Calculated properties

HgGe2O5 (space group No. 2)
functional: MACE-MPA-0 (machine-learned potential)
remark: doubtful
volume of the conventional unit cell (16 atoms): 198.6 Å³
volume per atom: 12.41 Å³